Computed values

## monoclinic V2OF5 [No. 5]
r2SCAN+U results
volume of the unit cell: 403.2 Å³
number of formula units Z: 4
volume per atom: 12.60 Å³

## monoclinic Sc3HfZr2P6 [No. 12]
PBEsol results
unit-cell volume: 428.3 Å³
number of formula units Z: 2

## monoclinic AgAlP2Se6 [No. 5]
r2SCAN+D4 results
volume of the unit cell (20 atoms): 474.2 Å³

## CaSrTi2O6 [Amm2]
r²SCAN results
conventional cell volume: 235.5 Å³
number of formula units Z: 2

## hexagonal HfWAlC [No. 187]
revPBE results
cell volume V (8 atoms): 119.6 Å³

## Ca3Ru6Al2Ge4 [I4/mmm]
r²SCAN results
conventional cell volume: 549.0 Å³
number of atoms in the cell: 30
volume per atom: 18.30 Å³

## rhombohedral MgZnAsI [No. 166]
r²SCAN results
cell volume V (hexagonal axes, 24 atoms): 605.3 Å³

## PbCu(SO4)(OH)2 [P21/m]
r2SCAN+rVV10 results
unit-cell volume: 244.6 Å³
number of formula units Z: 2

## orthorhombic YZnIn [No. 74]
PBEsol results
unit cell volume: 255.3 Å³
number of formula units Z: 4

## monoclinic C38H22 [No. 14]
r2SCAN+D3(BJ) results
remark: doubtful: the cell isn't fully relaxed
cell volume V: 1223 Å³
number of formula units Z: 2

## Ta3WO8 [P2/m]
SevenNet-l3i5 (machine-learned potential) results
remark: doubtful: it relaxed to a cell whose proportions differ from the given one's by over 8%
unit-cell volume: 146.9 Å³
number of atoms in the cell: 12

## triclinic AgMnF5 [No. 2]
r2SCAN+U+rVV10 results
unit-cell volume: 184.8 Å³
number of atoms in the cell: 14

## L12 TiRh3
SCAN results
unit cell volume (Z = 1): 54.79 Å³
volume per atom: 13.70 Å³

## CdMnSe2 [I-42d]
SevenNet-0 (machine-learned potential) results
volume of the unit cell (16 atoms): 445.1 Å³

## monoclinic Ag3MoCl7 [No. 8]
r2SCAN+U+rVV10 results
unit cell volume (22 atoms): 554.4 Å³

## hexagonal NaYO2 [No. 194]
r²SCAN results
unit cell volume (8 atoms): 112.1 Å³

## tetragonal TlCl [No. 129]
r2SCAN+rVV10 results
unit cell volume: 125.2 Å³
number of atoms in the cell: 4

## tetragonal Eu2ZnGe2OS6 [No. 113]
HSE06+D3 results
volume of the conventional unit cell: 525.1 Å³
number of formula units Z: 2

## orthorhombic Na5Bi2 [No. 72]
r²SCAN results
unit cell volume: 847.0 Å³
number of atoms in the cell: 28

## In4Al3GaS3Se5 [Pm]
PBE+D3(BJ) results
volume of the unit cell: 412.8 Å³
number of atoms in the cell: 16

## rhombohedral Co3Ge2S2 [No. 166]
PBEsol results
unit cell volume (hexagonal axes): 277.9 Å³
number of atoms in the cell: 21
volume per atom: 13.23 Å³

## tetragonal RuNi [No. 123]
PBE results
conventional cell volume: 24.91 Å³
number of formula units Z: 1

## cubic Ba4N2S [No. 227]
r²SCAN results
unit cell volume: 1752 Å³
number of formula units Z: 8

## trigonal KYCoCl6 [No. 149]
r²SCAN results
unit cell volume (Z = 1): 257.9 Å³